Computed values

Compound  Symmetry  Functional  Remark  Result
Sc5Pd2Ga5  Immm  r²SCAN  -  unit cell volume 440.2 Å³; number of atoms in the cell 24; volume per atom 18.34 Å³
InGa2Al3As2P4  No. 8  GFN1-xTB (tight binding)  -  unit cell volume 540.5 Å³; number of formula units Z 2; volume per atom 22.52 Å³
CuGaCOCl4  No. 2  r2SCAN+rVV10  -  unit cell volume (16 atoms) 363.7 Å³
Ca2H3PO6  No. 189  SevenNet-0 (machine-learned potential)  -  unit cell volume (Z = 1) 130.2 Å³
InMo3N5  No. 157  r²SCAN  -  unit cell volume (54 atoms) 601.6 Å³; volume per atom 11.14 Å³
CoMg3In  No. 123  PET-OMat-S (machine-learned potential)  -  unit cell volume (Z = 1) 114.5 Å³
GeBr2  No. 11  r2SCAN+rVV10  -  unit cell volume 205.9 Å³; number of formula units Z 2
BaHfTa2O8  No. 164  SCAN  -  unit cell volume (Z = 1) 213.7 Å³
WB  No. 141  r²SCAN  -  unit cell volume (16 atoms) 233.4 Å³; volume per atom 14.59 Å³
Cs2CuAlF6  No. 225  r²SCAN  -  unit cell volume (40 atoms) 616.0 Å³
La2Mo3O12  No. 15  r2SCANh  -  unit cell volume (68 atoms) 1029 Å³
Si3Sn  No. 221  TPSS  -  unit cell volume 71.79 Å³; number of formula units Z 1
Sr4BaO5  No. 139  MACE-MPA-0 (machine-learned potential)  -  unit cell volume 369.7 Å³; number of atoms in the cell 20
CdMg3S2Se2  No. 156  GGA-PBEsol  -  unit cell volume (8 atoms) 198.9 Å³; volume per atom 24.86 Å³
TiGa3O6  R3  GGA-PBE  -  unit cell volume (hexagonal axes) 312.3 Å³; number of formula units Z 3
ReSSe  No. 160  r2SCAN+D3(BJ)  doubtful  unit cell volume (hexagonal axes) 169.1 Å³; number of atoms in the cell 9
NbMoAl  No. 74  PET-OMat-S (machine-learned potential)  -  unit cell volume 199.1 Å³; number of formula units Z 4
SrCrHO2  No. 131  r2SCAN+rVV10  -  unit cell volume (Z = 2) 111.2 Å³
Y6Hg2AlIn3  No. 107  HSE  -  unit cell volume 617.6 Å³; number of formula units Z 2
USbSe  No. 129  GGA-PBEsol  -  unit cell volume 141.7 Å³; number of formula units Z 2
Ag3Cu5O4  No. 5  MACE-MPA-0 (machine-learned potential)  -  unit cell volume 363.7 Å³; number of formula units Z 2
CsMnP  P4/nmm  r2SCAN+rVV10  -  unit cell volume (Z = 2) 157.9 Å³
RuPdP  No. 216  optB88-vdW  -  unit cell volume 177.8 Å³; number of formula units Z 4; volume per atom 14.81 Å³
Ba3Ni2O6  No. 139  MACE-MPA-0 (machine-learned potential)  -  unit cell volume 350.7 Å³; number of formula units Z 2; volume per atom 15.94 Å³